{"formula": "Ca2MgN2", "sg": "P21/c", "xc": "DFT-r2SCAN", "rms displacement along one axis at 0 K (Ca) [Å]": 0.048, "rms displacement along one axis at 0 K (Mg) [Å]": 0.052, "rms displacement along one axis at 0 K (N) [Å]": 0.059}
{"formula": "GaInZnO4", "sg": "No. 63", "xc": "DFT-r2SCAN", "rms displacement along one axis at 0 K (Zn) [Å]": 0.043, "rms displacement along one axis at 0 K (In) [Å]": 0.033, "rms displacement along one axis at 0 K (Ga) [Å]": 0.037, "rms displacement along one axis at 0 K (O) [Å]": 0.055}
{"formula": "K2Cu(SO4)Cl2", "sg": "Pnma", "xc": "DFT-r2SCAN", "rms displacement along one axis at 0 K (K) [Å]": 0.065, "rms displacement along one axis at 0 K (Cu) [Å]": 0.055, "rms displacement along one axis at 0 K (S) [Å]": 0.049, "rms displacement along one axis at 0 K (Cl) [Å]": 0.064, "rms displacement along one axis at 0 K (O) [Å]": 0.070}
{"formula": "MnB4", "sg": "No. 58", "xc": "DFT-r2SCAN", "rms displacement along one axis at 0 K (Mn) [Å]": 0.032, "rms displacement along one axis at 0 K (B) [Å]": 0.052}
{"formula": "VRh", "sg": "Cmmm", "xc": "DFT-r2SCAN", "rms displacement along one axis at 0 K (V) [Å]": 0.041, "rms displacement along one axis at 0 K (Rh) [Å]": 0.033}
{"formula": "CaSr4O5", "sg": "No. 87", "xc": "DFT-r2SCAN", "rms displacement along one axis at 0 K (Sr) [Å]": 0.038, "rms displacement along one axis at 0 K (Ca) [Å]": 0.048, "rms displacement along one axis at 0 K (O) [Å]": 0.062}
{"formula": "GaMnGe", "sg": "No. 129", "xc": "DFT-r2SCAN", "rms displacement along one axis at 0 K (Mn) [Å]": 0.045, "rms displacement along one axis at 0 K (Ga) [Å]": 0.046, "rms displacement along one axis at 0 K (Ge) [Å]": 0.043}
{"formula": "CuBaP", "sg": "No. 187", "xc": "DFT-r2SCAN", "rms displacement along one axis at 0 K (Ba) [Å]": 0.039, "rms displacement along one axis at 0 K (Cu) [Å]": 0.048, "rms displacement along one axis at 0 K (P) [Å]": 0.052}
{"formula": "Ti4C3N", "sg": "No. 221", "xc": "DFT-r2SCAN", "rms displacement along one axis at 0 K (Ti) [Å]": 0.036, "rms displacement along one axis at 0 K (C) [Å]": 0.049, "rms displacement along one axis at 0 K (N) [Å]": 0.049}
{"formula": "Cr3Ca2O8", "sg": "No. 2", "xc": "r²SCAN+U", "rms displacement along one axis at 0 K (Ca) [Å]": 0.046, "rms displacement along one axis at 0 K (Cr) [Å]": 0.037, "rms displacement along one axis at 0 K (O) [Å]": 0.054}
{"formula": "CoTi2O10P2", "sg": "No. 14", "xc": "r²SCAN+U", "rms displacement along one axis at 0 K (Co) [Å]": 0.041, "rms displacement along one axis at 0 K (Ti) [Å]": 0.038, "rms displacement along one axis at 0 K (P) [Å]": 0.038, "rms displacement along one axis at 0 K (O) [Å]": 0.057}
{"formula": "YBaSi4N7", "sg": "No. 186", "xc": "DFT-r2SCAN", "rms displacement along one axis at 0 K (Ba) [Å]": 0.034, "rms displacement along one axis at 0 K (Y) [Å]": 0.033, "rms displacement along one axis at 0 K (Si) [Å]": 0.039, "rms displacement along one axis at 0 K (N) [Å]": 0.051}